Formula  Space group  Method  Remark  Result
Sc2CoGaC  P4/mmm  DFT-r2SCAN  -  field gradient Vzz (Sc) -8.56 ×10²¹ V/m²; field gradient's asymmetry (Sc) 0.23; quadrupole coupling size (Sc) 45.6 MHz; highest NQR line (Sc) 9.71 MHz; field gradient Vzz (Co) -11.2 ×10²¹ V/m²; field gradient's asymmetry (Co) 0.03
Mn2Ir  Pnma  DFT-r2SCAN  -  sizes of spin moments (with spin-orbit coupling, Mn) 3.69 μB
AcGaO3(1 1 0) surface  Pm-3m  DFT-r2SCAN  may be polar  surface energy 3.57 J/m2
Ni2FeGa  P4/mmm  DFT-r2SCAN  -  field gradient Vzz (Ni) 3.97 ×10²¹ V/m²; field gradient's asymmetry (Ni) 0.08; quadrupole coupling size (Ni) 15.5 MHz; highest NQR line (Ni) 7.78 MHz; field gradient Vzz (Fe) -5.51 ×10²¹ V/m²; field gradient's asymmetry (Fe) 0.00